{"formula": "Al2Ga2Mn11V", "sg": "R-3m", "xc": "r²SCAN + SOC", "magnetic anisotropy constant [MJ/m³]": -0.097, "magnetic anisotropy energy [meV per magnetic atom]": -0.012, "spin magnetisation [T]": 0.81}